Calculated properties

A two-dimensional (2D) nanosheet of Bi4 Ge1 Sn1 Te8 was studied in N12-SX, where its calculated width of the largest electronic gap close to EF equals 1.035 eV and its calculated electronic gap between occupied and empty levels equals 1.035 eV.